1. Ti15VO24 (space group P1, triclinic): r2SCAN+U formation energy -3.1 eV/atom
2. Re2Al (space group I4/mmm): r2SCAN+rVV10 formation energy -0.3 eV/atom
3. GaAlAsSb (space group Pmm2): r2SCAN+D3(BJ)-ATM formation energy -0.4 eV/atom
4. Pt2CuIn (space group I4/mmm): LAK formation energy -0.5 eV/atom
5. scandium phosphate (space group P21/c, monoclinic): GGA-PBEsol formation energy -2.6 eV/atom
6. perovskite NdCuO3 (space group Pnma): r2SCAN meta-GGA formation energy -2.2 eV/atom
7. ScZrN2 (space group P4/mmm): r2SCAN+rVV10 (remark: doubtful: it includes the strain energy of another functional's geometry) formation energy -2.2 eV/atom
8. CsCr5S8 (space group C2/m, monoclinic): r2SCAN meta-GGA formation energy -1.2 eV/atom
9. Ga3AlN4 (space group Pm, monoclinic): HSE06 hybrid DFT formation energy -0.8 eV/atom
10. HfNbAg (space group P4/nmm, tetragonal): PET-OMat-S (machine-learned potential) formation energy -0.1 eV/atom
11. Mg63Zn8SiN48 (space group P3, trigonal): r2SCAN meta-GGA formation energy -0.8 eV/atom
12. PbAs2S4 (space group R-3m, rhombohedral): r2SCAN meta-GGA (remark: doubtful: it includes the strain energy of another functional's geometry) formation energy -0.2 eV/atom
13. Cs2TcFCl5 (space group I4mm, tetragonal): GGA-PBEsol formation energy -1.5 eV/atom
14. BiGa3Se2 (space group I4/mmm, tetragonal): r2SCAN+rVV10 formation energy -0.2 eV/atom
15. Li2AgRuCl8 (space group P2/m, monoclinic): r2SCAN meta-GGA formation energy -1.1 eV/atom
16. WInOBr4 (space group C2/m): r2SCAN+rVV10 formation energy -1.1 eV/atom
17. Ti4MnPt5 (space group Pmmm, orthorhombic): r2SCAN meta-GGA formation energy -0.9 eV/atom
18. B5N3As2 (space group Imm2): GGA-PBEsol formation energy -0.3 eV/atom
19. FeO (space group Fm-3m): PBE+D3 formation energy -0.9 eV/atom [experiment: formation enthalpy = -269.9 kJ/mol (298 K)]
20. LaAmI6 (space group P-6, hexagonal), 1 + 1 superlattice: GGA-PBEsol formation energy -1.6 eV/atom
21. Mg4RhAu2 (space group R-3m, rhombohedral): r2SCAN meta-GGA formation energy -0.6 eV/atom
22. BaAlInO4 (space group P63, hexagonal): r2SCAN meta-GGA formation energy -2.6 eV/atom
23. Sr2CaSn2O7 (space group Cmc21): r2SCAN+rVV10 formation energy -2.6 eV/atom
24. Fe5Co4Al (space group P4/nmm): r2SCAN meta-GGA formation energy -0.3 eV/atom
25. MgZn5CdSe7 (space group Cm, monoclinic): DFT-LDA formation energy -0.7 eV/atom
26. AgPuTe2 (space group P-421m): r2SCAN+rVV10 formation energy -0.9 eV/atom
27. Cs4Sr3F10 (space group I4/mmm, tetragonal): r2SCAN meta-GGA formation energy -3.6 eV/atom
28. BeAl2C2 (space group P63/mmc, hexagonal): r2SCAN meta-GGA formation energy -0.1 eV/atom
29. Ga2TeSe2 (space group Cc, monoclinic): r2SCAN meta-GGA formation energy -0.6 eV/atom
30. CeThO4 (space group R-3m, rhombohedral): r2SCAN meta-GGA formation energy -3.9 eV/atom
31. BeZn4Te5 (space group I-4, tetragonal): r2SCAN meta-GGA formation energy -0.5 eV/atom
32. TlInNpCl6 (space group P42nm, tetragonal): r2SCAN+rVV10 formation energy -1.7 eV/atom